Simulation summary

Formula	Space group	System	Functional	Remark	Result	expt.
C15H10BBrF2N2	P-1, #2	-	r2SCAN+rVV10	-	electron density of states mass 6.5 m_e; effective density of conduction states at 300 K 4.2e+20 per cm³; distance to the next conduction band 0.04 eV; hole mass 5.2 m_e; hole density of states mass 7.1 m_e; effective density of valence states at 300 K 4.8e+20 per cm³	-
TlVO2(TeO3)	Pna21, #33	-	r²SCAN	-	computed least direct gap with spin-orbit coupling 2.63 eV	-
cubic La(111)/WSe2(0001) interface, fit 2	-	-	r2SCAN+rVV10	-	shortest distance across 3.04 Å; interface dipole -0.726 eV	-
RuI3	R-3	-	vdW-DF-cx	-	density of states within about 0.2 eV of the Fermi level 1.215 states/eV per atom	-
Ru2PtMn	Pmmm, #47	-	HSE	doubtful: it includes the strain energy of another functional's geometry	formation energy 0.08 eV per atom	-
Sc3Hf4TiN8	R-3m, #166	-	r²SCAN	-	nearest neighbours (Hf–N) 2.23 Å; nearest neighbours (Ti–N) 2.23 Å; nearest neighbours (Sc–N) 2.25 Å	-
β-cristobalite silicon(IV) oxide	I-42d, #122	+1.5% biaxial strain in the (100) plane	Tersoff (force field)	-	energy relative to the unstrained cell 3.223 meV/atom; mean in-plane stress, positive in tension 2.153 GPa	-
Mg2Pd3In	P-3m1, #164	-	r²SCAN	-	nearest neighbours (Mg–Pd) 2.72 Å; nearest neighbours (Pd–In) 2.77 Å	-
TmTi31C32	C2/m, #12	-	r²SCAN	-	formation energy -0.94 eV per atom	-
MoO(PO4)	Cc, #9	-	r2SCAN+U	-	rms displacement at 298 K (Mo, a) 0.063 Å; rms displacement at 298 K (Mo, b) 0.073 Å; rms displacement at 298 K (Mo, c) 0.062 Å; rms displacement at 298 K (P, a) 0.064 Å; rms displacement at 298 K (P, b) 0.069 Å; rms displacement at 298 K (P, c) 0.065 Å	-
Ra2YAg5S6	C2/m, #12	-	r²SCAN	-	energy above hull 0.0 meV/atom; cohesive energy 4.00 eV/atom; density 6.29 g/cm³; formation energy with spin-orbit coupling -1.202 eV/atom	-
strontium oxyorthosilicate (Sr3SiO5)	P4/ncc, #130	-	r²SCAN	-	nearest neighbours (Si–O) 1.63 Å; nearest neighbours (Sr–O) 2.47 Å	-
Cs2Al2O(PO4)2	P-1	at 300 K	r²SCAN	-	isochoric heat capacity 1.66 MJ/(m³ K)	-
AlGaSe5	I-4, #82	-	PBEsol+D3(BJ)	-	volume 22.1 Å³ per atom	-
ordered Mg0.5Zn0.5	Pnma, #62	-	r²SCAN	-	interband ε2 (3 eV) 8.7; interband ε2 (5 eV) 1.4	-
Ba2ZnB6O12	P-1, #2	-	r²SCAN	-	mean on site force constant (Ba) 93 N/m; mean on site force constant (Zn) 196 N/m; mean on site force constant (B) 656 N/m; mean on site force constant (O) 399 N/m	-
RuPdSi4	R-3m, #166	-	r²SCAN	-	density of states within about 0.2 eV of the Fermi level 0.343 states/eV per atom	-
ordered Hf0.5Zr0.5B2	Pmmm, #47	-	DFT-LDA	-	formation energy -1.10 eV per atom	-
glassy Fe34Co28P24Si14	-	-	r²SCAN	a learned potential made the glass; this method failed its lab check	vibrational thermal conductivity at 300 K 0.79 W/(m K)	-
Ti/GaP(100) metal-semiconductor junction	-	-	r2SCAN with HSE06 band edges	this method failed a lab check: a barrier's change between two contacts on one III–V crystal; this method failed a lab check: a barrier's change between two nitrides or other such compounds on Si or Ge	electron barrier 1.06 eV; hole barrier 1.18 eV	Ti on GaP: Schottky barrier for electrons = 1.12 eV (300 K, n-type; average where reported values spread), Schottky barrier for holes = 1.03 eV ((110) face, laterally homogeneous, image-force corrected, I/V)
Zr2NbAl	P42/mmc	-	r²SCAN	-	bulk modulus 121 GPa	-
K2B2S7	C2/c, #15	conduction electrons	HSE06+SOC	-	highest power factor over relaxation time (300 K) 19 ×10¹⁰ W/(m K² s); highest power factor over relaxation time (600 K) 33 ×10¹⁰ W/(m K² s); highest power factor over relaxation time (900 K) 39 ×10¹⁰ W/(m K² s)	-
Rb3Cr2NpSe6	C2/m	-	r2SCAN+rVV10	-	computed band gap 0.51 eV	-
HfFeIrTl	F-43m	-	MACE-MPA-0 (machine-learned potential)	-	formation energy -0.11 eV per atom	-
ZnInAlTe4	I-4, #82	-	PET-MAD-S 1.6 (machine-learned potential)	-	elastic constant C44 27.23 GPa; Poisson's ratio (Hill average) 0.234; longitudinal speed of sound in a polycrystal 3.239 km/s; transverse speed of sound in a polycrystal 1.908 km/s; elastic Debye temperature 196.7 K	-
Cs2NiBrCl5	I4mm	-	GGA-PBEsol	-	formation energy -1.23 eV per atom	-
Ce2RhN3	Immm, #71	-	r²SCAN	-	interband ε2 (3 eV) 8.3; interband ε2 (5 eV) 5.5	-
C10H8FeN4O2	P-1, #2	-	HSE	-	computed band gap 2.58 eV	-
EuB5O7F3	Cmc21	-	r²SCAN	-	bulk over shear modulus 1.11; longitudinal sound speed 4.86 km/s; transverse sound speed 3.11 km/s; mean sound speed 3.42 km/s; Debye temperature 458 K; minimum lattice thermal conductivity 1.2 W/(m K)	-
Co10Ge3O16	R-3m, #166	-	r2SCAN+U	-	largest atomic moment 2.62 μB; magnetisation 0.47 T; lead of parallel spins over the best other order -37 meV per magnetic atom	-
Cd3Zn2Se2Te3	R3m, #160	+2.25% shear strain between [1-100] and [0001]	HSE	-	computed smallest direct gap 1.210 eV	-
silver antimony disulfide (AgSbS2)	Pnma, #62	at 300 K	r2SCAN+rVV10	-	median speed (heat carriers along the best direction) 1.3 km/s; median lifetime (heat carriers along the best direction) 3.2 ps	-